First-principles data

Crystal, Symmetry, Method, Result
EuHfS3, Pnma, r²SCAN, max. atomic-sphere spin moment m_s 6.75 μB; E(best non-AM order) − E(best AM order) -3.4 meV per magnetic atom
Bi₂Ru₂O₇, Fd-3m, r²SCAN, max. atomic-sphere spin moment m_s 0.97 μB; splitting between spin-up and spin-down bands averaged over the top 1 eV of filled states 0.148 eV; average spin splitting in the lowest 1 eV of unoccupied states 0.18 eV; maximum current spin polarization 32 %; E(best non-AM order) − E(best AM order) 8.7 meV per magnetic atom
Li5Mn2Fe3O10, P-1, r²SCAN+U, max. atomic-sphere spin moment m_s 3.97 μB
Rb2MnSiS4, Fddd, r²SCAN+rVV10, max. atomic-sphere spin moment m_s 4.14 μB
NaCrVO₅, C2/c, r²SCAN+U, max. atomic-sphere spin moment m_s 1.76 μB; E(best non-AM order) − E(best AM order) -216 meV per magnetic atom
FrMn₂P₆O₁₈, C2/m, r²SCAN+U, max. atomic-sphere spin moment m_s 3.85 μB; E(best non-AM order) − E(best AM order) -67 meV per magnetic atom
Li₂FeTiO₄, Cc, r²SCAN+U, max. atomic-sphere spin moment m_s 3.41 μB; E(best non-AM order) − E(best AM order) -48 meV per magnetic atom
Sr₂Mn(BO₃)₂, C2/m, r²SCAN+U, max. atomic-sphere spin moment m_s 4.25 μB